Rb2TcBr6 [Fm-3m]
functional: r2SCAN meta-GGA
magnetic polarization (J = μ_0M) from r2SCAN: 0.00 T

FeIr₃ [Cmmm]
functional: r2SCAN meta-GGA
magnetic polarization (J = μ_0M) from r2SCAN: 0.00 T

double perovskite Ba2MnMoO6 [Fm-3m]
functional: r2SCAN meta-GGA
magnetic polarization (J = μ_0M) from r2SCAN: 0.00 T

K2AuCrF6 [P-3m1]
functional: r2SCAN meta-GGA
magnetic polarization (J = μ_0M) from r2SCAN: 0.20 T